Computed values

- WOCl4 (tungsten(VI) oxytetrachloride) (I4, #79), n-type conduction: HSE06 with spin–orbit coupling Seebeck coefficient at 900 K and a carrier concentration of 1e+18 cm⁻³ -763 uV/K, Seebeck coefficient at 900 K and a carrier concentration of 1e+19 cm⁻³ -564 uV/K, Seebeck coefficient at 900 K and a carrier concentration of 1e+20 cm⁻³ -367 uV/K, Seebeck coefficient at 900 K and a carrier concentration of 1e+21 cm⁻³ -173 uV/K
- I-42d CuBS2(101) on Ia-3 Sc2O3(100): r2SCAN+rVV10 ideal work of separation 1.40 J/m², minimum distance across the interface d_min 1.86 Å, dipole potential step across the interface 1.38 eV
- ScInSSe (R3m, #160): WC (remark: doubtful: it includes the strain energy of another functional's geometry) formation energy per atom -1.27 eV atom⁻¹
- Na7CuGa8Si16O48 (C2, #5): HSE calculated E_gap with SO coupling 3.54 eV
- CaMnO2Cl (C2/m, #12): HSE maximum magnitude of the atomic-sphere moment μ(Mn) 3.25 μ_B
- Hf4VGa3 (I4/mcm), (100) surface, 10.4 Å film: GGA-PBEsol calculated band gap 0.00 eV
- Ba5BiAs2 (I4/mcm, #140): r2SCAN+rVV10 Fermi-level density of states g(E_F) in the presence of SOC 0.05 per eV per atom
- tetragonal YOF (P4/nmm), O vacancy, in the growth that favours it most: r2SCAN with HSE06 band edges (remark: further charges may be stable) midgap formation energy -1.46 eV